Calculated properties

The (Hf_{Zr} + N_{O}) complex in baddeleyite (ZrO₂) was studied in HSE06 (remark: Hf_Zr–N_O(+5) may not be converged), where its total magnetisation (charge state +5) equals 0 Bohr magnetons.